r2SCAN meta-GGA run on Y2ScCu in P4mm finished: spectral width of the hyperbolic regime = 0.00 eV, average interband ε₂ between 800 and 2500 nm = 35
r2SCAN meta-GGA run on Sr6RhGa2 in No. 189 finished: spectral width of the hyperbolic regime = 0.00 eV, average interband ε₂ between 800 and 2500 nm = 30
r2SCAN meta-GGA run on Ca2MgRh4P3 in No. 115 finished: spectral width of the hyperbolic regime = 0.00 eV, average interband ε₂ between 800 and 2500 nm = 35
r2SCAN meta-GGA run on Ca3Rh2Ga4 in C2/m finished: spectral width of the hyperbolic regime = 0.00 eV, average interband ε₂ between 800 and 2500 nm = 35